{"formula": "CSTi2", "sg": "P6_3/mmc, hexagonal", "expt.": "Sommerfeld coefficient 3.8 mJ/(mol K²) (MAX phase, low-temperature heat capacity), density 4.6 g/cm³ (211 MAX phase)", "xc": "DFT (r2SCAN)", "ΔE_hull [meV/atom]": 0.0, "cohesive energy per atom [eV atom⁻¹]": 6.41, "density of states at the Fermi level [per eV per atom]": 0.24, "bare linear specific-heat coefficient γb [mJ/(mol K²)]": 2.24, "D_calc [g cm⁻³]": 4.66}
{"formula": "FeIr8", "sg": "I4/mmm, tetragonal", "xc": "PBEsol+DMFT", "Sommerfeld constant [mJ/(mol K²)]": 27.594}
{"formula": "Al5BaZn2", "sg": "Immm, orthorhombic", "xc": "DFT (r2SCAN)", "ΔE_hull [meV/atom]": 33, "cohesive energy per atom [eV atom⁻¹]": 3.04, "density of states at the Fermi level [per eV per atom]": 0.24, "bare linear specific-heat coefficient γb [mJ/(mol K²)]": 4.56, "D_calc [g cm⁻³]": 4.19}
{"formula": "C3NTa4", "sg": "Pm-3m, cubic", "xc": "DFT (r2SCAN)", "ΔE_hull [meV/atom]": 81, "cohesive energy per atom [eV atom⁻¹]": 8.21, "density of states at the Fermi level [per eV per atom]": 0.33, "bare linear specific-heat coefficient γb [mJ/(mol K²)]": 6.24, "D_calc [g cm⁻³]": 14.63, "E_form (SOC) [eV atom⁻¹]": -0.765}
{"formula": "Ru2Sc2Ti", "sg": "Cmmm, orthorhombic", "xc": "DFT (r2SCAN)", "ΔE_hull [meV/atom]": 88, "cohesive energy per atom [eV atom⁻¹]": 5.62, "density of states at the Fermi level [per eV per atom]": 0.45, "bare linear specific-heat coefficient γb [mJ/(mol K²)]": 5.35, "D_calc [g cm⁻³]": 6.16}
{"formula": "C2GaTi4", "sg": "Cmcm, orthorhombic", "xc": "r2SCAN, harmonic, at constant volume", "isochoric heat capacity at 298 K from r2SCAN harmonic lattice dynamics [J/(mol K)]": 137.9}
{"formula": "Au2CaPd3", "sg": "P6/mmm, hexagonal", "xc": "DFT (r2SCAN)", "ΔE_hull [meV/atom]": 0.0, "cohesive energy per atom [eV atom⁻¹]": 4.02, "density of states at the Fermi level [per eV per atom]": 0.45, "bare linear specific-heat coefficient γb [mJ/(mol K²)]": 6.42, "D_calc [g cm⁻³]": 11, "E_form (SOC) [eV atom⁻¹]": -0.484}
{"formula": "S6Sn2V", "sg": "R-3, rhombohedral", "xc": "PBEsol+DMFT", "Sommerfeld constant [mJ/(mol K²)]": 14.319}
{"formula": "Zr2Ti5Co2Ni", "sg": "P4/mbm", "xc": "DFT (r2SCAN)", "ΔE_hull [meV/atom]": 55, "cohesive energy per atom [eV atom⁻¹]": 5.09, "density of states at the Fermi level [per eV per atom]": 0.96, "bare linear specific-heat coefficient γb [mJ/(mol K²)]": 22.6, "D_calc [g cm⁻³]": 6.16}
{"formula": "IrCo", "sg": "P-3m1", "case": "(10-11) surface, 6.6 Å film", "xc": "PBEsol+DMFT", "Sommerfeld constant [mJ/(mol K²)]": 35.54}
{"formula": "ClN12P6Zn3", "sg": "R3m, rhombohedral", "xc": "DFT (r2SCAN)", "ΔE_hull [meV/atom]": 40, "cohesive energy per atom [eV atom⁻¹]": 4.35, "density of states at the Fermi level [per eV per atom]": 0.31, "bare linear specific-heat coefficient γb [mJ/(mol K²)]": 15.8, "D_calc [g cm⁻³]": 3.48}
{"formula": "LaNi2P2", "sg": "P4/nmm, tetragonal", "xc": "r2SCAN, quasi-harmonic to first order, at constant pressure, with the electrons' part, if any", "heat capacity at constant pressure at 300 K (r2SCAN) [J/(mol K)]": 119.5}
{"formula": "LiInS2", "sg": "Pna21", "expt.": "heat capacity 92.8 J/(mol K) (300 K)", "xc": "DFT (r2SCAN)", "isochoric molar heat capacity at 50 K [J/(mol K)]": 23.2, "isochoric molar heat capacity at 100 K [J/(mol K)]": 47.2, "isochoric molar heat capacity at 200 K [J/(mol K)]": 77.2, "isochoric molar heat capacity at 298 K [J/(mol K)]": 88.4, "isochoric molar heat capacity at 600 K [J/(mol K)]": 96.8, "isochoric molar heat capacity at 1000 K [J/(mol K)]": 98.8}
{"formula": "LiNiH3", "sg": "Pm-3m", "xc": "DFT (r2SCAN)", "ΔE_hull [meV/atom]": 0.0, "cohesive energy per atom [eV atom⁻¹]": 2.93, "density of states at the Fermi level [per eV per atom]": 0.14, "bare linear specific-heat coefficient γb [mJ/(mol K²)]": 1.65, "D_calc [g cm⁻³]": 3.43}
{"formula": "Mo5W", "sg": "C2/m, monoclinic", "xc": "DFT (r2SCAN)", "ΔE_hull [meV/atom]": 6, "cohesive energy per atom [eV atom⁻¹]": 6.02, "density of states at the Fermi level [per eV per atom]": 0.53, "bare linear specific-heat coefficient γb [mJ/(mol K²)]": 7.56, "D_calc [g cm⁻³]": 11.71, "E_form (SOC) [eV atom⁻¹]": 0.007}
{"formula": "AuINi2O6", "sg": "R3, rhombohedral", "xc": "PBEsol+DMFT", "Sommerfeld constant [mJ/(mol K²)]": 27.22}